Simulation summary

Crystal	Space group	System	Functional	Remark	Result
tetragonal Ta5Si3(110) surface	-	2 Ta termination above Si and, on the other side, Ta2Si2 termination above 2 Ta	r2SCAN	-	mean surface energy 2.85 J/m²; mean tensile surface stress averaged over directions 2.9 N/m
Mg2Pt9Au	P4/mmm, #123	-	r2SCAN	-	colour CIELAB (L*) 85; colour CIELAB (a*) 1; colour CIELAB (b*) 3; colour CIELAB (C*) 3
Sr2Zn2O2SeTe	P3m1, #156	-	PBEsol	-	bulk modulus 56 GPa
PtGe2	Fm-3m	-	HSE06	-	lowest optical phonon at the zone centre (negative if imaginary) 166.8 cm⁻¹
CsVCl6	C2/m	-	vdW-DF-C09	doubtful: it relaxed to a cell whose proportions differ from the given one's by over 8%	volume 26.4 Å³ per atom
C30H26Co3O16	P-1, #2	-	r2SCAN+rVV10	-	energy above hull 168 meV/atom; cohesive energy 5.19 eV/atom; density 1.81 g/cm³
La3Ga5SiO14	P3, #143	-	r2SCAN	-	rms displacement at 298 K (O, c) 0.102 Å; rms displacement at 298 K (O, perpendicular to c) 0.110 Å
C15H22O2	P21, #4	-	r2SCAN+rVV10	-	nearest neighbours (C–H) 1.09 Å; nearest neighbours (C–O) 1.21 Å; nearest neighbours (C–C) 1.35 Å
ScNiRh2	P4/mmm, #123	-	r2SCAN	-	quadrupole coupling size (Ni) 0.658 MHz; highest NQR line (Ni) 0.329 MHz; field gradient Vzz (Rh) -6.39 ×10²¹ V/m²; field gradient's asymmetry (Rh) 0.15
LaCuSiN	P4/nmm, #129	-	r2SCAN	-	quadrupole coupling size (N) 0.039 MHz; highest NQR line (N) 0.029 MHz
Co3PtSi4	R3, #146	-	r2SCAN	-	bulk modulus 235 GPa
DyAsO4	I41/amd, #141	at 300 K	r2SCAN	-	lattice thermal conductivity 11 W/(m K); isotopically pure lattice thermal conductivity 11 W/(m K); lattice thermal conductivity in 100 nm grains 6.8 W/(m K); lattice thermal diffusivity 4.7 mm²/s; isochoric heat capacity 2.34 MJ/(m³ K); heat capacity weighted anharmonic linewidth percent of frequency 1.3
Ag3SiSe4(001) surface	I-42m, #121	half a plane of Ag termination above 2 Se	r2SCAN+rVV10	-	outer atoms move out from slab middle (Ag) -1.39 Å
Cs2Li2PaS4	C2/m	-	r2SCAN+rVV10	-	field gradient Vzz (Cs) -7.60 ×10²¹ V/m²; field gradient's asymmetry (Cs) 0.03; quadrupole coupling size (Cs) 0.631 MHz; highest NQR line (Cs) 0.135 MHz; field gradient Vzz (Li) 0.059 ×10²¹ V/m²; field gradient's asymmetry (Li) 1
ZrS2Br12	R-3m	-	r2SCAN + spin-orbit coupling	-	valence spin splitting 0.00 meV; valence spin splitting coefficient α 0.00 eV Å; conduction spin splitting 0.00 meV; conduction spin splitting coefficient α 0.00 eV Å
RbCs4AuP2	R-3m, #166	-	SCAN+rVV10	-	calculated band gap 0.99 eV
Fe2NiCu	Pmmm, #47	-	r2SCAN + spin-orbit coupling	-	orbital moments (spins along b, Ni) 0.049 μB; orbital moments (spins along b, Cu) 0.008 μB; orbital moments (spins along a, Ni) 0.049 μB; orbital moments (spins along a, Cu) 0.010 μB
Ca2CoO4	P21/c	-	r2SCAN+U	-	mean Bader charge (Ca) 1.60 e; mean Bader charge (Co) 1.68 e; mean Bader charge (O) -1.22 e
C12H22CoO6	P-1	-	r2SCAN+rVV10	-	magnetisation 0.10 T
VIr	Pm-3m, #221	-	r2SCAN+SOC	-	net moment 0.95 μB per atom
Y3O4	P21/c, #14	-	r2SCAN+rVV10	-	net moment 0.00 μB per atom
Cs2LiYI6	Fm-3m, #225	+1% uniaxial strain along [110]	r2SCAN	-	volume 43.4 Å³ per atom
ordered Hf0.5Zr0.5O2	Pc, #7	Y at the Zr position neighboring La at the Zr position, an ordered alloy	HSE06	the host may rearrange around La_Zr–Y_Zr(+2); the host may rearrange around La_Zr(+2); the host may rearrange around Y_Zr(+1)	binding energy (positive if they attract) (Fermi level at the host's own trapped hole's level) 0.73 eV
BaSrTe2	P4/mmm	-	r2SCAN+rVV10	-	distance to the next valence band 0.00 eV
Cs3Cr2Br9	P63/mmc, #194	-	HSE06	-	sizes of the largest moments within atomic spheres (Cr) 2.89 μB
MgIn2HfO6	R-3, #148	on the lattice of MgLa2HfO6	SevenNet-l3i5 (machine-learned potential)	-	bulk modulus 90 GPa
C10H10N4OS	P-1, #2	-	r2SCAN+rVV10 shifted to the HSE06 gap	-	onset of direct absorption at 1 per μm 3.32 eV; calculated onset above band gap 0.21 eV; onset of direct absorption at 10 per μm 3.33 eV; direct absorption at 589 nm 0.00 per μm; efficiency of an ideal solar cell 0.5 μm thick by direct absorption 2.0 %
HfPdGe	F-43m, #216	-	r2SCAN	-	calculated band gap 0.66 eV
CuZn2Si	Pmm2, #25	-	LDA (VWN)	-	density of states within about 0.2 eV of the Fermi level 0.310 states/eV per atom; mean Fermi velocity 9.366 10⁵ m/s
AgScSe2	P-3m1, #164	Br at the Se position, in the growth that favours it most	r2SCAN with HSE06 band edges	-	formation energy with Fermi level at valence band top (charge +1) 0.11 eV; formation energy with Fermi level at valence band top (charge 0) 1.61 eV
ordered Ba0.8Sr0.2O	I4/m, #87	-	HSE06	-	calculated band gap 3.47 eV
Y6CoSb2	P-62m, #189	-	r2SCAN+rVV10	-	resistivity times mean free path along worst axis 72.2 ×10⁻¹⁶ Ω m²; spin polarisation of current 40 %